Computed values

r2SCAN+rVV10 predicts that triclinic C12H10Br2O3 (P-1) has an effective hole mass 21° away from the [110] direction of 2.8 m₀, a hole eff. mass (16° from c) of 11 m₀ and a mh at 28° to the (100) plane normal of 24 m₀.
r2SCAN+rVV10 gives B8P4Br6 (P-1) an effective hole mass 19° away from the [011] direction of 0.58 m₀, an effective hole mass 19° away from the [101] direction of 1.7 m₀ and a m*h (∥ [11−1]) of 4.2 m₀.
r²SCAN gives orthorhombic BaSeO3 (Pnma) a hole effective mass along c of 1.7 m₀, a hole effective mass along [010] of 4.4 m₀ and a mh* (∥ a) of 6.5 m₀.
r2SCAN+rVV10 predicts that triclinic C16H13NO2 (P-1) has an effective hole mass 26° away from the [1−11] direction of 3.9 m₀, a hole effective mass at 20° from the b axis of 7.7 m₀ and an effective hole mass 13° away from the [10−1] direction of 13 m₀.
r2SCAN+rVV10 gives monoclinic HgGa2Te2S2 (C2) an effective hole mass along a direction 11° from the a axis of 0.17 m₀, a hole effective mass along [010] of 0.81 m₀ and a hole effective mass at 11 degrees from the direction perpendicular to the ab plane of 1.5 m₀.
r2SCAN+rVV10 gives rhombohedral K4HgAs2 (R-3m) a hole effective mass in the ab plane of 2.7 m₀ and a hole effective mass along c of 10 m₀.
r²SCAN gives orthorhombic CaLaPH2 (Cmcm) a hole effective mass along c of 0.15 m₀, a hole effective mass along [010] of 0.76 m₀ and a mh* (∥ a) of 0.86 m₀.
r²SCAN predicts that monoclinic K4CdZnGe2 (C2/m) has a hole effective mass along [010] of 0.72 m₀, a hole effective mass at 2 degrees from the direction perpendicular to the ab plane of 0.85 m₀ and an effective hole mass along a direction 2° from the a axis of 2.5 m₀.
r²SCAN gives monoclinic LaScGe2O7 (C2) an effective hole mass 4° away from the [10−1] direction of 1.5 m₀, an effective hole mass 26° away from the [101] direction of 3.1 m₀ and a hole effective mass along [010] of 3.8 m₀.
r²SCAN gives monoclinic Cs2Mo7O22 (C2/c) a hole effective mass along [010] of 1.8 m₀.
r2SCAN+rVV10 gives tetragonal Ba8As5F (I-4) a hole effective mass in the ab plane of 0.74 m₀ and a hole effective mass along c of 1.2 m₀.
r²SCAN predicts that rhombohedral Np2H4S (R-3m) has a hole effective mass in the ab plane of 11 m₀.
r2SCAN+rVV10 predicts that monoclinic Bi2AsS2 (C2/m) has a mh at 9° to the (100) plane normal of 0.18 m₀, a hole eff. mass (9° from c) of 0.38 m₀ and a hole effective mass along [010] of 0.56 m₀.
r²SCAN gives monoclinic Li3Mg2TaO6 (C2/m) a hole effective mass at 9 degrees from the direction perpendicular to the ab plane of 1.1 m₀, an effective hole mass along a direction 9° from the a axis of 3.0 m₀ and a hole effective mass along [010] of 4.0 m₀.
r²SCAN gives tetragonal CuAl5Se8 (P-42m) a hole effective mass in the ab plane of 1.0 m₀.
r2SCAN+rVV10 predicts that rhombohedral Cs5AgBi2 (R-3m) has a hole effective mass in the ab plane of 1.0 m₀ and a hole effective mass along c of 0.97 m₀.